First-principles data

Compound; Space group; Functional; Result
Hf2BN; Cmcm; r²SCAN; "conventional cell volume 196.3 Å³; number of atoms in the cell 16"
TiNbSrBaO6; P4mm; GGA-PBEsol; "conventional cell volume 127.9 Å³; number of atoms in the cell 10"
Np-Os-Ir compound NpOsIr; Imma; GGA-PBE; conventional cell volume (12 atoms) 215.3 Å³
cesium sodium zinc oxide (CsNaZnO2); C2/c; SevenNet-0 (machine-learned potential); conventional cell volume (20 atoms) 347.6 Å³
Sr2BaSiO5; Fmmm; rigid-ion Morse (force field); conventional cell volume (72 atoms) 1126 Å³
yttrium carbide (Y4C3); I-43d; r²SCAN; conventional cell volume (Z = 4) 489.2 Å³
Ta; Im-3m; GGA-PBE; "conventional cell volume 36.57 Å³; number of atoms in the cell 2; volume per atom 18.29 Å³"
yttrium aluminum silicide (YAl2Si2); P-3m1; GGA-PBE; "conventional cell volume 101.0 Å³; number of formula units Z 1"
mercury zinc selenide (HgZnSe2); R3m; Stillinger-Weber (force field); "conventional cell volume (hexagonal axes) 303.3 Å³; number of formula units Z 3"
Ta-Ru compound Ta3Ru2; P4/mmm; r²SCAN; "conventional cell volume 161.8 Å³; number of atoms in the cell 10; volume per atom 16.18 Å³"
Ni2AuAgPb4; P2/m; WC; conventional cell volume (Z = 1) 171.3 Å³
Ba3OSe2; P-3m1; MS0; conventional cell volume (6 atoms) 185.2 Å³